formula; symmetry; method; result
Sc2IrPt; #123; r²SCAN; "mean Bader charge (Sc) 1.66 e; mean Bader charge (Ir) -1.72 e; mean Bader charge (Pt) -1.60 e"
Ra2CaC6O6N6; R-3; r²SCAN; "mean Bader charge (Ra) 1.71 e; mean Bader charge (Ca) 1.66 e; mean Bader charge (C) 1.83 e; mean Bader charge (O) -1.34 e; mean Bader charge (N) -1.34 e"
KAuC2; #123; r²SCAN; "mean Bader charge (K) 0.85 e; mean Bader charge (Au) 0.14 e; mean Bader charge (C) -0.49 e"
Ir4Pt; #87; r²SCAN; "mean Bader charge (Ir) 0.04 e; mean Bader charge (Pt) -0.15 e"
Y2PtCu3Al4; #115; r²SCAN; "mean Bader charge (Y) 1.72 e; mean Bader charge (Pt) -2.70 e; mean Bader charge (Cu) -1.95 e; mean Bader charge (Al) 1.28 e"
Ca(N2H4)2(BH4)2; #12; r2SCAN+rVV10; "mean Bader charge (Ca) 1.60 e; mean Bader charge (B) 1.79 e; mean Bader charge (N) -0.82 e; mean Bader charge (H) -0.12 e"
C11H11FO2; P21; r2SCAN+rVV10; "mean Bader charge (C) 0.20 e; mean Bader charge (H) 0.06 e; mean Bader charge (O) -1.07 e; mean Bader charge (F) -0.69 e"
CsPaTe2Cl; #11; r2SCAN+rVV10; "mean Bader charge (Cs) 0.82 e; mean Bader charge (Pa) 2.02 e; mean Bader charge (Te) -1.06 e; mean Bader charge (Cl) -0.71 e"
La8RuRh2Ir; #10; r²SCAN; "mean Bader charge (La) 1.05 e; mean Bader charge (Ru) -2.07 e; mean Bader charge (Rh) -2.03 e; mean Bader charge (Ir) -2.25 e"
FePd12Ag3; #123; r²SCAN; "mean Bader charge (Fe) 0.88 e; mean Bader charge (Pd) -0.11 e; mean Bader charge (Ag) 0.16 e"
K2UMoO6; I4/mmm; r2SCAN+U; "mean Bader charge (K) 0.85 e; mean Bader charge (U) 2.98 e; mean Bader charge (Mo) 2.43 e; mean Bader charge (O) -1.18 e"
MgCuSi2P4; I-4; r²SCAN; "mean Bader charge (Mg) 1.61 e; mean Bader charge (Cu) 0.35 e; mean Bader charge (Si) 2.07 e; mean Bader charge (P) -1.52 e"
Zr4NiAu; #124; r²SCAN; "mean Bader charge (Zr) 0.81 e; mean Bader charge (Ni) -1.66 e; mean Bader charge (Au) -1.58 e"
C16H32CoN2O16P4; #2; r2SCAN+rVV10; "mean Bader charge (N) -1.19 e; mean Bader charge (H) 0.28 e; mean Bader charge (Co) 1.49 e; mean Bader charge (C) 0.02 e; mean Bader charge (P) 3.86 e; mean Bader charge (O) -1.49 e"
TiPd4Zn2In; #123; r²SCAN; "mean Bader charge (Ti) 1.53 e; mean Bader charge (Pd) -0.73 e; mean Bader charge (Zn) 0.34 e; mean Bader charge (In) 0.70 e"
HoPdGe; Pmmn; r²SCAN; "mean Bader charge (Ho) 1.64 e; mean Bader charge (Pd) -1.01 e; mean Bader charge (Ge) -0.63 e"